Computed values

At the PBE0 level, orthorhombic CaAlBO4 in Pnma shows a total magnetic moment of 0.00 μB/formula unit.